{"compound": "CsInTe2", "space_group": "C2/c", "method": "HSE06", "unit cell volume [Å³]": 2859, "number of atoms in the cell": 64}
{"compound": "Ba₂ZnO₂BrCl", "space_group": "No. 8", "method": "r2SCAN", "unit cell volume (Z = 2) [Å³]": 338.9}
{"compound": "NbW₂Mo", "space_group": "No. 44", "method": "PET-OMAD-S (machine-learned potential)", "unit cell volume (Z = 2) [Å³]": 128.1}
{"compound": "ReRu2GaSn4", "space_group": "P-4n2", "method": "r2SCAN", "unit cell volume (32 atoms) [Å³]": 583.7, "volume per atom [Å³]": 18.24}
{"compound": "Ba₃Mg₃Pd₃ZnCd₂", "space_group": "No. 8", "method": "PBEsol", "unit cell volume [Å³]": 640.6, "number of atoms in the cell": 24}
{"compound": "LaTiBN", "space_group": "P4/nmm", "method": "MACE-MPA-0 (machine-learned potential)", "unit cell volume (8 atoms) [Å³]": 116.8, "volume per atom [Å³]": 14.60}
{"compound": "ordered W₀.₂₅Mo₀.₇₅SeTe", "space_group": "No. 44", "method": "rVV10", "unit cell volume [Å³]": 576.8, "number of atoms in the cell": 24, "volume per atom [Å³]": 24.03}
{"compound": "MnAlO₃", "space_group": "No. 2", "method": "r2SCAN+U", "unit cell volume (10 atoms) [Å³]": 94.20}
{"compound": "Sr2TiAlO6", "space_group": "Fm-3m", "method": "PBEsol", "unit cell volume (Z = 4) [Å³]": 454.0}
{"compound": "Ba3Pd4Ag2", "space_group": "C2/m", "method": "r2SCAN", "unit cell volume [Å³]": 486.7, "number of atoms in the cell": 18}
{"compound": "Pb5Se4Te", "space_group": "P-3m1", "method": "GFN1-xTB (tight binding)", "unit cell volume [Å³]": 671.9, "number of formula units Z": 2, "volume per atom [Å³]": 33.60}
{"compound": "PbSi₈C", "space_group": "No. 160", "method": "GFN1-xTB (tight binding)", "unit cell volume (hexagonal axes, 30 atoms) [Å³]": 637.5}
{"compound": "ordered PbHf₀.₅Ti₀.₅O₃", "space_group": "No. 25", "method": "PBE", "unit cell volume [Å³]": 139.2, "number of atoms in the cell": 10, "volume per atom [Å³]": 13.93}
{"compound": "K₄Ge(P₂S₆)₂", "space_group": "No. 15", "method": "PBE+D3", "unit cell volume (Z = 4) [Å³]": 2097}
{"compound": "TaWTi₆C₈", "space_group": "No. 10", "method": "GFN1-xTB (tight binding)", "unit cell volume [Å³]": 151.2, "number of atoms in the cell": 16}
{"compound": "Cs₄Hg₂ZnBi₂", "space_group": "No. 12", "method": "r2SCAN+rVV10", "unit cell volume (Z = 2) [Å³]": 796.7}
{"compound": "TiMoP", "space_group": "No. 189", "method": "r2SCAN", "unit cell volume [Å³]": 128.4, "number of atoms in the cell": 9}
{"compound": "anatase (titanium dioxide)", "method": "HSE06", "unit cell volume [Å³]": 135.6, "number of atoms in the cell": 12}
{"compound": "LaIr₃Si₂", "space_group": "No. 191", "method": "PBEsol", "unit cell volume (Z = 1) [Å³]": 99.46}
{"compound": "rock-salt zinc selenide", "method": "LDA", "unit cell volume (Z = 4) [Å³]": 140.9}
{"compound": "WAl₈", "space_group": "No. 139", "method": "r2SCAN", "unit cell volume (Z = 2) [Å³]": 281.2, "volume per atom [Å³]": 15.62}
{"compound": "LaCu₂", "space_group": "No. 141", "method": "r2SCAN", "unit cell volume (Z = 4) [Å³]": 250.2}
{"compound": "Sn₂Bi₂Te₅", "space_group": "No. 8", "method": "HSE06", "unit cell volume [Å³]": 634.2, "number of formula units Z": 2}
{"compound": "Y₂ScAg", "space_group": "No. 123", "method": "r2SCAN", "unit cell volume (4 atoms) [Å³]": 107.3}
{"compound": "TlLaP₂S₆", "space_group": "No. 14", "method": "r2SCAN", "unit cell volume (Z = 4) [Å³]": 995.6}
{"compound": "NaZnGaN₂", "space_group": "No. 156", "method": "r2SCAN", "unit cell volume [Å³]": 61.40, "number of formula units Z": 1}
{"compound": "Mg₃ZnO₄", "space_group": "No. 47", "method": "PET-OMat-S+D3(BJ) (machine-learned potential)", "unit cell volume [Å³]": 75.98, "number of formula units Z": 1}
{"compound": "Zr2TiPtSi4", "space_group": "Pm", "method": "PBE", "unit cell volume [Å³]": 130.4, "number of atoms in the cell": 8, "volume per atom [Å³]": 16.31}
{"compound": "GeC₇", "space_group": "No. 215", "method": "GFN1-xTB (tight binding)", "unit cell volume (8 atoms) [Å³]": 57.07}
{"compound": "InSc₂BSb₄", "space_group": "No. 115", "method": "PBEsol", "unit cell volume [Å³]": 234.6, "number of formula units Z": 1}
{"compound": "Y6Al3O2", "space_group": "I4/mmm", "method": "r2SCAN", "unit cell volume (Z = 2) [Å³]": 516.8, "volume per atom [Å³]": 23.49}
{"compound": "HfNbS₂Te₂", "space_group": "No. 156", "method": "r2SCAN+rVV10", "unit cell volume (6 atoms) [Å³]": 150.9}